{"compound": "SnBeF4", "space_group": "Pmn21", "method": "GGA-PBEsol", "net magnetic moment μ [μB/atom]": 0.00}
{"compound": "Bi4Ba3Li4", "space_group": "Immm", "method": "r²SCAN+rVV10", "net magnetic moment μ [μB/atom]": 0.00}